{"formula": "Ca2Ag3", "sg": "Cmce", "xc": "DFT (r2SCAN)", "remark": "metallic, and in good metals electrons carry most of the heat", "bulk over shear modulus": 2.79, "longitudinal sound speed [km/s]": 3.64, "transverse sound speed [km/s]": 1.79, "mean sound speed [km/s]": 2.01, "Debye temperature [K]": 206, "minimum lattice thermal conductivity [W/(m K)]": 0.48}
{"formula": "Rh5SnSi", "sg": "P4/mmm", "xc": "DFT (r2SCAN)", "remark": "metallic, and in good metals electrons carry most of the heat", "bulk over shear modulus": 2.71, "longitudinal sound speed [km/s]": 5.60, "transverse sound speed [km/s]": 2.79, "mean sound speed [km/s]": 3.13, "Debye temperature [K]": 378, "minimum lattice thermal conductivity [W/(m K)]": 1.0}